Crystal & Space group & Theory & Cell volume V (64 atoms) [Å³] \\
\hline
YZr$_{15}$Si$_{16}$ & No. 8 & r²SCAN & 1144 \\